Simulation summary

With r2SCAN, we obtain for Cu$_{3}$Ag intermetallic [C2/m, #12] a unscreened plasma energy of free electrons of 8.41 eV, a least unscreened plasma energy over polarisations of 8.30 eV, a plasmonic quality −ε1/ε2 at 633 nm of 1.8, a sunlight absorbed by an opaque piece of 18 %, a daylight through a 10 nm film of 44 % and a width of hyperbolic range of 0.00 eV.
With r2SCAN, we obtain for Ca$_{5}$PdGa$_{2}$ intermetallic [I4/mcm, #140] a unscreened plasma energy of free electrons of 2.33 eV, a least unscreened plasma energy over polarisations of 2.27 eV, a lowest plasmon of 10.64 eV, a plasmonic quality −ε1/ε2 at 633 nm of 0.58, a sunlight absorbed by an opaque piece of 39 % and a daylight through a 10 nm film of 36 %.
Calculations on LaNi5P2 [Immm] with r2SCAN yield a unscreened plasma energy of free electrons of 2.99 eV, a least unscreened plasma energy over polarisations of 2.71 eV, a lowest plasmon of 16.12 eV, a plasmonic quality −ε1/ε2 at 633 nm of 0.10, a sunlight absorbed by an opaque piece of 45 % and a daylight through a 10 nm film of 34 %.
Calculations on Ba$_{2}$MgAg$_{4}$Ge$_{3}$ (barium magnesium silver germanide) [P$\bar{4}$m2, #115] with r2SCAN yield a unscreened plasma energy of free electrons of 3.84 eV, a least unscreened plasma energy over polarisations of 2.94 eV, a lowest plasmon of 11.11 eV, a plasmonic quality −ε1/ε2 at 633 nm of 0.36, a sunlight absorbed by an opaque piece of 43 % and a daylight through a 10 nm film of 37 %.
With r2SCAN, we obtain for Sc$_{2}$AuZn intermetallic [Pmmn, #59] a unscreened plasma energy of free electrons of 3.52 eV, a least unscreened plasma energy over polarisations of 1.85 eV, a lowest plasmon of 12.70 eV, a sunlight absorbed by an opaque piece of 47 %, a daylight through a 10 nm film of 36 % and a width of hyperbolic range of 0.10 eV.
With r2SCAN, we obtain for La$_{2}$MgZn$_{3}$ intermetallic [P$\bar{3}$m1, #164] a unscreened plasma energy of free electrons of 2.60 eV, a least unscreened plasma energy over polarisations of 2.45 eV, a lowest plasmon of 12.13 eV, a plasmonic quality −ε1/ε2 at 633 nm of 0.45, a sunlight absorbed by an opaque piece of 36 % and a daylight through a 10 nm film of 24 %.
With r2SCAN, we obtain for YIrPdSi$_{2}$ (yttrium iridium palladium silicide) [I$\bar{4}$m2, #119] a unscreened plasma energy of free electrons of 3.88 eV, a least unscreened plasma energy over polarisations of 3.54 eV, a lowest plasmon of 16.82 eV, a plasmonic quality −ε1/ε2 at 633 nm of 0.27, a sunlight absorbed by an opaque piece of 42 % and a daylight through a 10 nm film of 30 %.
Calculations on CuHfPSi [P4/nmm, #129] with r2SCAN yield a unscreened plasma energy of free electrons of 3.48 eV, a least unscreened plasma energy over polarisations of 2.13 eV, a lowest plasmon of 19.29 eV, a sunlight absorbed by an opaque piece of 49 %, a daylight through a 10 nm film of 24 % and a width of hyperbolic range of 0.00 eV.
With r2SCAN, we obtain for C$_{3}$N$_{2}$OTi$_{6}$ [C2/m, #12] a unscreened plasma energy of free electrons of 4.72 eV, a least unscreened plasma energy over polarisations of 4.07 eV, a lowest plasmon of 12.14 eV, a sunlight absorbed by an opaque piece of 44 %, a daylight through a 10 nm film of 53 % and a width of hyperbolic range of 0.00 eV.
Calculations on ErMoC$_{2}$ (erbium molybdenum carbide) [Pnma, #62] with r2SCAN yield a unscreened plasma energy of free electrons of 3.35 eV, a least unscreened plasma energy over polarisations of 2.77 eV, a lowest plasmon of 17.20 eV, a sunlight absorbed by an opaque piece of 49 %, a daylight through a 10 nm film of 25 % and a width of hyperbolic range of 0.00 eV.
Calculations on Ru$_{2}$PdGa$_{4}$ intermetallic [I4/mmm, #139] with r2SCAN yield a unscreened plasma energy of free electrons of 4.85 eV, a least unscreened plasma energy over polarisations of 4.49 eV, a lowest plasmon of 18.47 eV, a plasmonic quality −ε1/ε2 at 633 nm of 0.16, a sunlight absorbed by an opaque piece of 44 % and a daylight through a 10 nm film of 40 %.
With r2SCAN, we obtain for La2Cu3Ge [Fmmm] a unscreened plasma energy of free electrons of 2.90 eV, a least unscreened plasma energy over polarisations of 2.47 eV, a lowest plasmon of 12.23 eV, a plasmonic quality −ε1/ε2 at 633 nm of 0.35, a sunlight absorbed by an opaque piece of 42 % and a daylight through a 10 nm film of 36 %.
With r2SCAN, we obtain for HfZrNi$_{4}$In$_{2}$ intermetallic [P$\bar{6}$m2, #187] a unscreened plasma energy of free electrons of 4.37 eV, a least unscreened plasma energy over polarisations of 3.95 eV, a lowest plasmon of 13.72 eV, a sunlight absorbed by an opaque piece of 48 %, a daylight through a 10 nm film of 30 % and a width of hyperbolic range of 0.00 eV.
Calculations on ScHfTi intermetallic [P$\bar{6}$m2, #187] with r2SCAN yield a unscreened plasma energy of free electrons of 3.33 eV, a least unscreened plasma energy over polarisations of 3.04 eV, a lowest plasmon of 7.09 eV, a sunlight absorbed by an opaque piece of 45 %, a daylight through a 10 nm film of 18 % and a width of hyperbolic range of 0.00 eV.
With r2SCAN, we obtain for LuNi4B [P6/mmm] a unscreened plasma energy of free electrons of 3.80 eV, a least unscreened plasma energy over polarisations of 3.02 eV, a lowest plasmon of 15.15 eV, a plasmonic quality −ε1/ε2 at 633 nm of 0.22, a sunlight absorbed by an opaque piece of 36 % and a daylight through a 10 nm film of 20 %.
Calculations on FeCoZnGe (iron cobalt zinc germanide) [I$\bar{4}$m2, #119] with r2SCAN yield a unscreened plasma energy of free electrons of 2.75 eV, a lowest plasmon of 18.90 eV, a sunlight absorbed by an opaque piece of 46 %, a daylight through a 10 nm film of 24 %, a width of hyperbolic range of 0.00 eV and a mean interband ε2 from 800 to 2500 nm of 30.